First-principles data

[r²SCAN+U] monoclinic HgCrNpO6 (C2/c): n(Hg 5d) per atom summed over filled states = 9.8, occupied Hg 5d band center relative to the valence band maximum = -5.59 eV, n(Cr 3d) per atom summed over filled states = 3.9, occupied Cr 3d band center relative to the valence band maximum = -3.31 eV, n(Np 6d) per atom summed over filled states = 1.6, occupied Np 6d band center relative to the valence band maximum = -4.22 eV
[DFT-r2SCAN] cubic Nb6AuAl (Pm-3): n(Nb 4d) per atom summed over filled states = 4.3, DOS-weighted average of E − E_F over occupied Nb 4d states = -1.97 eV, n(Au 5d) per atom summed over filled states = 9.3, DOS-weighted average of E − E_F over occupied Au 5d states = -5.81 eV, n(Al 3p) per atom summed over filled states = 2.2, DOS-weighted average of E − E_F over occupied Al 3p states = -2.72 eV
[r²SCAN+rVV10] BaBi3 (Pm-3m): n(Ba 5p) per atom summed over filled states = 6.0, DOS-weighted average of E − E_F over occupied Ba 5p states = -13.64 eV, n(Bi 6s) per atom summed over filled states = 1.9, DOS-weighted average of E − E_F over occupied Bi 6s states = -10.58 eV, n(Bi 6p) per atom summed over filled states = 3.5, DOS-weighted average of E − E_F over occupied Bi 6p states = -2.23 eV
[r²SCAN+rVV10] TlYGeBr6 (P312): n(Tl 6s) per atom summed over filled states = 2.0, occupied Tl 6s band center relative to the valence band maximum = -3.66 eV, n(Tl 6p) per atom summed over filled states = 0.8, n(Y 4d) per atom summed over filled states = 1.7, n(Ge 4s) per atom summed over filled states = 2.0, occupied Ge 4s band center relative to the valence band maximum = -6.01 eV
[r²SCAN+rVV10] monoclinic CsAg2IBr2 (P21/m): n(Br 4p) per atom summed over filled states = 5.6, occupied Br 4p band center relative to the valence band maximum = -1.72 eV
[DFT-r2SCAN] rhombohedral Sc8GeTe4Se3 (R-3m): n(Sc 3d) per atom summed over filled states = 1.9, DOS-weighted average of E − E_F over occupied Sc 3d states = -2.87 eV, n(Ge 4s) per atom summed over filled states = 1.4, DOS-weighted average of E − E_F over occupied Ge 4s states = -9.09 eV, n(Ge 4p) per atom summed over filled states = 3.4, DOS-weighted average of E − E_F over occupied Ge 4p states = -2.49 eV
[DFT-r2SCAN] tetragonal Sc4Rh3Al16 (P4/mmm): n(Sc 3d) per atom summed over filled states = 2.1, DOS-weighted average of E − E_F over occupied Sc 3d states = -2.01 eV, n(Rh 4d) per atom summed over filled states = 8.6, DOS-weighted average of E − E_F over occupied Rh 4d states = -3.45 eV, n(Al 3p) per atom summed over filled states = 2.2, DOS-weighted average of E − E_F over occupied Al 3p states = -3.48 eV
[r²SCAN+U] monoclinic Ba4Mn3PuO12 (C2/m): n(Ba 5p) per atom summed over filled states = 5.9, occupied Ba 5p band center relative to the valence band maximum = -11.56 eV, n(Mn 3d) per atom summed over filled states = 4.8, occupied Mn 3d band center relative to the valence band maximum = -4.35 eV, n(Pu 6d) per atom summed over filled states = 1.7, occupied Pu 6d band center relative to the valence band maximum = -3.72 eV
[DFT-r2SCAN] Ti2FeIr2AgAl2 (P-4m2): n(Ti 3d) per atom summed over filled states = 2.9, DOS-weighted average of E − E_F over occupied Ti 3d states = -2.54 eV, n(Fe 3d) per atom summed over filled states = 6.9, DOS-weighted average of E − E_F over occupied Fe 3d states = -1.97 eV, n(Ir 5d) per atom summed over filled states = 8.1, DOS-weighted average of E − E_F over occupied Ir 5d states = -3.44 eV
[r²SCAN+rVV10] rhombohedral Cs5AuBi2 (R-3m): n(Cs 5p) per atom summed over filled states = 6.0, occupied Cs 5p band center relative to the valence band maximum = -10.14 eV, n(Au 5d) per atom summed over filled states = 9.8, occupied Au 5d band center relative to the valence band maximum = -3.70 eV, n(Bi 6s) per atom summed over filled states = 1.8, occupied Bi 6s band center relative to the valence band maximum = -9.69 eV
[DFT-r2SCAN] Zr3Ir2PtAl3 (P-62m): n(Al 3p) per atom summed over filled states = 2.3, DOS-weighted average of E − E_F over occupied Al 3p states = -3.29 eV
[DFT-r2SCAN] LaHf2CuP4 (Cmcm): n(P 3p) per atom summed over filled states = 3.9, DOS-weighted average of E − E_F over occupied P 3p states = -3.20 eV
[DFT-r2SCAN] tetragonal VNiRuGe (I-4m2): n(Ge 4s) per atom summed over filled states = 1.4, DOS-weighted average of E − E_F over occupied Ge 4s states = -10.38 eV, n(Ge 4p) per atom summed over filled states = 3.1, DOS-weighted average of E − E_F over occupied Ge 4p states = -4.82 eV
[r²SCAN+rVV10] monoclinic Cs3Ba2UTe6 (C2/m): n(Cs 5p) per atom summed over filled states = 6.0, occupied Cs 5p band center relative to the valence band maximum = -8.23 eV, n(Ba 5p) per atom summed over filled states = 6.0, occupied Ba 5p band center relative to the valence band maximum = -12.53 eV, n(U 6d) per atom summed over filled states = 2.6, n(U 5f) per atom summed over filled states = 2.9
[DFT-r2SCAN] Mg5In2Al (I4/mmm): n(In 5s) per atom summed over filled states = 1.4, DOS-weighted average of E − E_F over occupied In 5s states = -5.49 eV, n(In 5p) per atom summed over filled states = 2.8, DOS-weighted average of E − E_F over occupied In 5p states = -3.10 eV, n(Al 3p) per atom summed over filled states = 3.5, DOS-weighted average of E − E_F over occupied Al 3p states = -2.45 eV
[DFT-r2SCAN] YMg4Pd2 (P42/mnm): n(Y 4d) per atom summed over filled states = 2.1, DOS-weighted average of E − E_F over occupied Y 4d states = -1.96 eV, n(Pd 4d) per atom summed over filled states = 9.6, DOS-weighted average of E − E_F over occupied Pd 4d states = -3.29 eV